Calculated properties

Fm$\bar{3}$m Pt(100) on top of P4/nmm NdSF(001) | r2SCAN+rVV10 (remark: this method failed a lab check: work of separation) | W$_{sep}$ 2.28 J/m^2
cubic Pd (palladium) [Fm$\bar{3}$m] | rSCAN (remark: doubtful: it includes the strain energy of another functional's geometry) | total-energy difference E − E_P63/mmc -14.69 meV/atom